Computed values

## ordered Cs0.5Rb0.5KPdP2 [Amm2], carriers: holes, per-atom: 0.1
r2SCAN results
superconducting critical temperature T_c at a hole concentration of 0.1 per atom in r2SCAN: 10.4 K
anisotropic T_c at a doping of 0.1 holes per atom (r2SCAN): 11.3 K
r2SCAN electron-phonon coupling constant λ at a doping of 0.1 holes per atom: 1.37
r2SCAN ω_ln for hole doping of 0.1 per atom: 8.0 meV